Calculations on Ta4NbW3 [Pmmm] with r2SCAN yield an imaginary part of the dielectric constant due to interband transitions at 0.5 eV of 72, an imaginary part of the dielectric constant due to interband transitions at 0.75 eV of 23, an imaginary part of the dielectric constant due to interband transitions at 1 eV of 15, an imaginary part of the dielectric constant due to interband transitions at 1.25 eV of 15, an imaginary part of the dielectric constant due to interband transitions at 1.5 eV of 18 and an imaginary part of the dielectric constant due to interband transitions at 2 eV of 14.

With r2SCAN, we obtain for rhombohedral Y<sub>2</sub>GeS [No. 166] a rigidity modulus of 47.8 GPa, a modulus of elasticity of 118 GPa, a ν of 0.24, a density of 4.97 g/cc, a bulk modulus of 74.6 GPa and a universal anisotropy index A^U of 0.54.

Calculations on CdZn3Se4 [R3m] (at 3 GPa) with r2SCAN yield a min. optical phonon freq. at Γ (imag. as negative) of 29.52 cm⁻¹.

With r2SCAN with HSE06 band edges, we obtain for a vacancy on the copper sublattice (V<sub>Cu</sub>) in triclinic Y<sub>3</sub>CuO<sub>6</sub> [No. 2] (Δμ from equilibrium with the host's decomposition products) a formation energy in the +3 charge state with the Fermi level at the valence band maximum of 0.22 eV, a formation energy in the +2 charge state with the Fermi level at the valence band maximum of 0.91 eV, a formation energy in the +1 charge state with the Fermi level at the valence band maximum of 1.79 eV, a formation energy in the 0 charge state with the Fermi level at the valence band maximum of 2.94 eV, a formation energy in the -1 charge state with the Fermi level at the valence band maximum of 4.10 eV and a formation energy in the -3 charge state with the Fermi level at the valence band maximum of 7.11 eV.

With r2SCAN+U, we obtain for CdV2O4 [I41/a] an elastic constant C<sub>11</sub> of 256 GPa, an elastic constant C<sub>12</sub> of 126 GPa, an elastic constant C<sub>13</sub> of 152 GPa, an elastic constant C<sub>33</sub> of 196 GPa, an elastic constant C<sub>44</sub> of 70.2 GPa and an elastic constant C<sub>66</sub> of 35.4 GPa.

With r2SCAN, we obtain for WFeNi14 [P4/mmm] a ΔH<sub>f</sub> of -0.01 eV atom⁻¹.

With r2SCAN, we obtain for monoclinic Ag<sub>2</sub>CuPtO<sub>4</sub> [No. 10] a closest Cu–O contact distance of 1.94 Å, a closest Pt–O contact distance of 2.01 Å and a closest Ag–O contact distance of 2.10 Å.

With r2SCAN, we obtain for hexagonal YPd<sub>6</sub>Si<sub>4</sub> [No. 187] a wavelength of the dip in reflectivity of 570 nm and a reflectivity at the dip wavelength of 43 %.

With r2SCAN+rVV10, we obtain for Cu3NpCl8 [P-1] a Np-site μ<sub>spin</sub> magnitude (incl. SOC) of 2.77 Bohr magnetons and a net spin magnetisation including spin-orbit coupling of 1.88 μB per formula unit.

Calculations on DyAlO<sub>3</sub> perovskite with r2SCAN0 yield a cell volume per atom of 10.0 Å^3/atom.

Calculations on trigonal Bi<sub>2</sub>SbTe<sub>3</sub> [No. 164] with r2SCAN+rVV10 yield a closest Sb–Te contact distance of 3.01 Å, a nearest-neighbour Bi–Bi distance of 3.03 Å and a closest Bi–Te contact distance of 3.07 Å.

With r2SCAN, we obtain for the monoclinic Hf<sub>3</sub>Sn<sub>2</sub>S<sub>8</sub>(1 0 0) surface [No. 12] (Sn-terminated, with 4 S beneath, from the bulk band edges) a surface ionization potential (IP) of 5.03 eV.

With r2SCAN+rVV10, we obtain for tetragonal CdGaAlTe<sub>4</sub> [No. 82] an electron density-of-states effective mass of 0.34 m₀, a CB effective density of states at 300 K of 4.9e+18 per cm³, a spacing of the two lowest CBs of 0.89 eV, a hole eff. mass of 0.61 m₀, a hole DOS effective mass of 1.3 m₀ and an effective DOS N<sub>v</sub> (T = 300 K) of 3.6e+19 per cm³.

With r2SCAN+SOC, we obtain for p-type carriers in orthorhombic ScNbO<sub>4</sub> [No. 30] (remark: The holes are so heavy that they may hop rather than move in bands, which the calculation assumes) a Seebeck coefficient S at T = 300 K and doping concentration 1e+18 cm⁻³ of 766 μV K⁻¹, a Seebeck coefficient S at T = 300 K and doping concentration 1e+19 cm⁻³ of 568 μV K⁻¹, a Seebeck coefficient S at T = 300 K and doping concentration 1e+20 cm⁻³ of 370 μV K⁻¹ and a Seebeck coefficient S at T = 300 K and doping concentration 1e+21 cm⁻³ of 178 μV K⁻¹.

With r2SCAN, we obtain for orthorhombic Rh<sub>2</sub>Ir<sub>3</sub>Pt<sub>2</sub> [No. 65] an optical reflectivity R at 450 nm of 76 %, an optical reflectivity R at 550 nm of 78 %, an optical reflectivity R at 633 nm of 79 % and an optical reflectivity R at 650 nm of 79 %.

With r2SCAN+rVV10, we obtain for triclinic C<sub>13</sub>H<sub>22</sub>SSi<sub>2</sub> [No. 2] an average net Bader charge per Si atom of 2.96 e, an average net Bader charge per C atom of -0.53 e and an average net Bader charge per S atom of 0.13 e.

With HSE06+SOC, we obtain for holes in K3PtH5 [P4/mbm] a Seebeck coefficient S at T = 900 K and doping concentration 1e+18 cm⁻³ of 774 μV K⁻¹, a Seebeck coefficient S at T = 900 K and doping concentration 1e+19 cm⁻³ of 575 μV K⁻¹, a Seebeck coefficient S at T = 900 K and doping concentration 1e+20 cm⁻³ of 379 μV K⁻¹ and a Seebeck coefficient S at T = 900 K and doping concentration 1e+21 cm⁻³ of 198 μV K⁻¹.

With r2SCAN, we obtain for tetragonal Ba<sub>2</sub>Au<sub>3</sub>InGe<sub>4</sub> [No. 115] an optical reflectivity R at 450 nm of 49 %, an optical reflectivity R at 550 nm of 52 %, an optical reflectivity R at 633 nm of 52 % and an optical reflectivity R at 650 nm of 52 %.

With r2SCAN, we obtain for a single Mo ↔ Zn site swap in triclinic ZnMoO<sub>4</sub> [No. 2] (charge: 0) a formation energy of a close antisite pair of 3.72 eV.

Calculations on cubic Sm<sub>3</sub>Cu<sub>3</sub>Sb<sub>4</sub> [No. 220] with HSE06 yield a density of 8.31 g/cc and an energy relative to competing phases of -31 meV/atom.

Calculations on LiTlTiF6 [P312] (+3% biaxial strain in the (0001) plane, other dimensions held) with HSE06 yield a theoretical minimum vertical band gap of 5.385 eV, a total energy per atom referenced to zero strain of 4.018 meV/atom and a mean biaxial stress (tension positive) of 1.797 GPa.

Calculations on CmIrH6 [R-3m] with HSE06 yield a theoretical E<sub>g</sub> of 3.02 eV.

With HSE06, we obtain for a hydrogen interstitial defect (H<sub>i</sub>) in m-ZrO<sub>2</sub> a (+/-) level relative to the valence band maximum of 4.00 eV and a (+/-) level's depth below the conduction band minimum of 1.20 eV.

Calculations on tetragonal Al<sub>3</sub>P<sub>2</sub>As [No. 119] with PBEsol yield a min. optical phonon freq. at Γ (imag. as negative) of 101.5 cm⁻¹, a mean high-frequency relative permittivity of 8.738, an average κ<sub>L</sub> at 300 K of 42.63 W/(m K), a κ<sub>L</sub> (⊥ c, 300 K) of 48.25 W/(m K), a lattice thermal conductivity (κ<sub>xx</sub> + κ<sub>yy</sub> + κ<sub>zz</sub>)/3 at 300 K with one isotope per element of 42.63 W/(m K) and a long-wavelength index of refraction (isotropic average) of 2.956.